formula  symmetry  functional  result
rhenium triboride  R-3m  DFT (PBEsol)  conventional cell volume (hexagonal axes) 215.4 Å³; number of atoms in the cell 24
InCsSe  P4/nmm  r2SCAN meta-GGA  volume of the conventional unit cell 230.7 Å³; number of formula units Z 2
RuLaSi  P4/nmm  r²SCAN+SOC  cell volume (6 atoms) 129.8 Å³; volume per atom 21.63 Å³
InPt$_{2}$Ba$_{6}$  C2/m  r2SCAN meta-GGA  unit cell volume 2848 Å³; number of formula units Z 8; volume per atom 39.56 Å³
Mg2SeTe  P4/mmm  r2SCAN meta-GGA  cell volume 93.84 Å³; number of formula units Z 1
Li2ZnBr2Cl2  Cmm2  vdW-DF-cx  cell volume V (Z = 2) 353.8 Å³
HfW$_{2}$TiSi$_{4}$  Pmm2  SevenNet-l3i5 (machine-learned potential)  volume of the conventional unit cell 125.9 Å³; number of atoms in the cell 8
Al$_{6}$Pt$_{2}$CaSr  Amm2  DFT (PBEsol)  unit cell volume 398.7 Å³; number of formula units Z 2
Mg$_{2}$Ge$_{3}$O$_{8}$  P6$_{3}$mc  HSE06 hybrid DFT  volume of the conventional unit cell 266.2 Å³; number of formula units Z 2
VLa$_{2}$O$_{5}$  Pnma  HSE06 hybrid DFT  unit cell volume (Z = 4) 489.0 Å³
Co$_{2}$RhIrZr$_{4}$  Amm2  MACE-MPA-0 (machine-learned potential)  conventional cell volume 282.0 Å³; number of formula units Z 2
Ga3PAsSb  P3m1  r2SCAN meta-GGA  cell volume V 572.7 Å³; number of atoms in the cell 24; volume per atom 23.86 Å³
K2NiF4-type rubidium tetrafluorozincate  -  AM05  cell volume V 240.2 Å³; number of atoms in the cell 14
V$_{2}$NbTaN$_{4}$  Pmm2  MACE-MPA-0 (machine-learned potential)  cell volume V 79.81 Å³; number of formula units Z 1; volume per atom 9.976 Å³
Cd$_{2}$Hg$_{6}$Se$_{3}$STe$_{4}$  Pm  DFT (PBEsol)  volume of the unit cell 498.8 Å³; number of atoms in the cell 16; volume per atom 31.18 Å³
TiTa6W5  Immm  PET-OMat-S (machine-learned potential)  unit-cell volume (Z = 2) 411.8 Å³